Calculated properties

| crystal | space group | functional | result |
|---|---|---|---|
| cubic Cs4Br3Cl | Im-3m, #229 | PBEsol | unit cell volume (16 atoms) 594.2 Å³; volume per atom 37.14 Å³ |
| cubic NaTl2AlF6 | Fm-3m, #225 | r²SCAN | volume of the conventional unit cell (Z = 4) 573.8 Å³; volume per atom 14.34 Å³ |
| Mg4Pd6SnPb | C2/m | SG4 | unit cell volume (Z = 2) 395.4 Å³ |
| cubic Ca3InO | Pm-3m, #221 | LDA | unit cell volume 107.2 Å³; number of formula units Z 1 |
| trigonal LaCeCu2Sn2 | P-3m1, #164 | MACE-MPA-0 (machine-learned potential) | cell volume 146.4 Å³; number of atoms in the cell 6 |
| orthorhombic MgMoTeO6 | P21212, #18 | r2SCAN+rVV10 | unit cell volume 232.6 Å³; number of atoms in the cell 18 |
| orthorhombic YCoB2 | Pnma, #62 | r²SCAN | conventional cell volume 182.2 Å³; number of formula units Z 4 |
| tetragonal KLi2AsSe4 | I-42m, #121 | r2SCAN+rVV10 | unit-cell volume 403.4 Å³; number of atoms in the cell 16 |
| cubic La3AlC | Pm-3m, #221 | LDA | unit cell volume (5 atoms) 134.4 Å³; volume per atom 26.88 Å³ |
| tetragonal Mg2ScPb | P4/mmm, #123 | HSE06 | volume of the conventional unit cell (4 atoms) 90.12 Å³ |
| tetragonal KCuGaBO4 | I-4, #82 | PBEsol | cell volume V (16 atoms) 169.9 Å³ |
| tetragonal GeH2 | P43212, #96 | BEEF-vdW | conventional cell volume 177.8 Å³; number of formula units Z 4 |
| trigonal RaSr2Se3 | P-3m1, #164 | PET-MAD-S 1.6 (machine-learned potential) | unit cell volume (6 atoms) 202.6 Å³; volume per atom 33.76 Å³ |
| cubic LaPt4Ag | F-43m, #216 | r²SCAN | cell volume (Z = 4) 445.4 Å³; volume per atom 18.56 Å³ |
| Pd2Pt2Si | Cmmm | PBEsol | unit cell volume 150.4 Å³; number of formula units Z 2 |
| trigonal CdZnSeTe | P3m1, #156 | BLYP | unit-cell volume 370.8 Å³; number of atoms in the cell 12 |
| hexagonal CaHf2N3 | P63/mmc, #194 | r2SCAN+rVV10 | unit-cell volume (Z = 2) 150.5 Å³ |
| tetragonal ScBP2 | I-42d, #122 | r²SCAN | cell volume V (Z = 4) 244.2 Å³ |
| monoclinic CoGaAl | P2/m, #10 | r²SCAN | volume of the conventional unit cell (18 atoms) 258.7 Å³ |
| cubic RaZrO3 | Pm-3m, #221 | HSE06 | unit-cell volume 75.70 Å³; number of atoms in the cell 5 |
| Mg4SnSi3N8 | P3m1 | PBEsol | volume of the unit cell 185.0 Å³; number of formula units Z 1 |
| tetragonal HgBe4S5 | I-4m2, #119 | HSE06 | volume of the unit cell (20 atoms) 324.2 Å³; volume per atom 16.21 Å³ |
| BiTiO3 | R3m | PBE | cell volume V (hexagonal axes) 194.2 Å³; number of atoms in the cell 15 |
| tetragonal W2GeSi3 | P4mm, #99 | r²SCAN | unit cell volume 82.91 Å³; number of formula units Z 1 |
| La2Sc2Sn2C | I4/mmm | PBEsol | unit cell volume 345.1 Å³; number of formula units Z 2 |
| rhombohedral ScIn3Ga2Al2O12 | R3, #146 | PBE | cell volume (hexagonal axes) 655.1 Å³; number of formula units Z 3 |
| tetragonal HfIrRh2 | P4/mmm, #123 | rSCAN | unit-cell volume 60.70 Å³; number of formula units Z 1 |
| tetragonal Na2MgSiS4 | I-42m, #121 | r2SCAN+D3(BJ)-ATM | unit cell volume (16 atoms) 315.4 Å³ |
| rhombohedral AgNa3O2 | R-3m, #166 | PBE+U+D3(BJ) | cell volume (hexagonal axes, 18 atoms) 348.7 Å³ |
| monoclinic BaSbAs | P21/m, #11 | HISS | cell volume V 194.3 Å³; number of formula units Z 2; volume per atom 32.39 Å³ |
| orthorhombic SnSe2 | Pbca, #61 | LDA | cell volume V (12 atoms) 324.7 Å³ |
| SrMn3Ni4O12 | Im-3 | PBE+U | unit cell volume (Z = 2) 407.2 Å³ |